Within r2SCAN+rVV10, Ge1 O6 Pt2 [C2/m, #12] is found to have a density of states effective mass of holes of 5.0 m_e, an effective density of states for holes at T = 300 K of 2.8e+20 per cm³ and a splitting of the top two valence bands of 0.61 eV.